Calculated properties

At the r²SCAN level, NaGd4S5 (space group I4/m) shows a formation energy of -2.2 eV/atom.

According to PET-OMat-S (machine-learned potential), BeZrIrAl (space group P-43m) has a formation energy of -0.5 eV/atom.

According to r²SCAN, BaZnP<sub>14</sub> (space group Pnma) has a formation energy of -0.3 eV/atom.

According to r²SCAN+rVV10, Y<sub>6</sub>Bi<sub>2</sub>TeSe<sub>3</sub> (space group C2/m) has a formation energy of -1.6 eV/atom.

At the r²SCAN level, Pd<sub>3</sub>Pt (space group Pmm2) shows a formation energy of 0.0 eV/atom.

According to r²SCAN, SrMg<sub>6</sub>Ag<sub>4</sub> (space group P-6m2) has a formation energy of -0.2 eV/atom.

According to r²SCAN, GdBi<sub>4</sub>O<sub>8</sub> (space group Cm) has a formation energy of -1.6 eV/atom.

At the r²SCAN level, Fe<sub>2</sub>PdAg (space group P4/nmm) shows a formation energy of -0.1 eV/atom.

At the r²SCAN+rVV10 level, LaYO<sub>2</sub>(CN<sub>2</sub>) (space group Pbam) shows a formation energy of -2.4 eV/atom.

At the PET-OMAD-S (machine-learned potential) level, Li<sub>2</sub>Au<sub>2</sub>SeS (space group C2/m) (superlattice with 2/2 periodicity) shows a formation energy of -0.6 eV/atom.

According to r²SCAN+U, CsUWO6 (space group Imma) has a formation energy of -2.8 eV/atom.

At the vdW-DF2 level, CaHgO<sub>2</sub> (space group P6<sub>3</sub>/mmc) shows a formation energy of -2.0 eV/atom.

At the PET-OMAD-S+D3(BJ) (machine-learned potential) level, In2SeS (space group P21/m) shows a formation energy of -0.5 eV/atom.

According to HSE06, La<sub>2</sub>AcMnPO<sub>3</sub>Te (space group P4/nmm) has a formation energy of -2.7 eV/atom.

At the r²SCAN level, Ni<sub>3</sub>Ag<sub>7</sub> (space group C2/m) shows a formation energy of 0.2 eV/atom.

At the r²SCAN+rVV10 level, MnH2Se2 (space group C2/m) shows a formation energy of -0.4 eV/atom.

According to r²SCAN, CaNpZrO6 (space group P-31c) has a formation energy of -3.3 eV/atom.

At the HSE06 level, ScCl<sub>3</sub> (space group R-3) shows a formation energy of -2.3 eV/atom. In experiments on it, the formation enthalpy is -925 kJ/mol, or -2.4 eV/atom (298 K).

According to r²SCAN+rVV10, Si<sub>3</sub>ON<sub>3</sub>Cl (space group P2<sub>1</sub>/c) (ISPIN = 1) has a formation energy of -1.6 eV/atom.

At the r²SCAN+rVV10 level, Cs<sub>2</sub>CdCl<sub>2</sub>F<sub>2</sub> (space group I4/mmm) shows a formation energy of -2.4 eV/atom.

According to r²SCAN, YPt3P (space group P4mm) has a formation energy of -1.1 eV/atom.

According to PET-OMAD-S+D3(BJ) (machine-learned potential), HfZrTiS6 (space group Cm) has a formation energy of -1.6 eV/atom.

At the GGA-PBEsol level, TaNb5As2P4 (space group P1) shows a formation energy of -1.0 eV/atom.

According to r²SCAN+D3, cubic BaZrO3 (space group Pm-3m) has a formation energy of -3.6 eV/atom. As measured, it has a formation enthalpy of -1779.5 kJ/mol, or -3.6886 eV/atom (298 K).